Computed values

Task: estimate the r²SCAN result for MoFe2B4 (Immm).
Answer: E above hull 30 meV atom⁻¹, cohesion energy 5.99 eV/atom, density of states at the Fermi energy 0.31 per eV per atom, band-structure Sommerfeld coefficient γ_band 5.11 mJ/(mol K²) and ρ 7.11 g/cm3

Q: What does r²SCAN give for Pd12Pt3Ag (P4/mmm)?
A: The E above hull is 13 meV atom⁻¹, the cohesion energy is 4.34 eV/atom, the density of states at the Fermi energy is 1.31 per eV per atom, the band-structure Sommerfeld coefficient γ_band is 49.4 mJ/(mol K²), the ρ is 13.51 g/cm3 and the SOC-corrected formation energy is -0.023 eV/atom.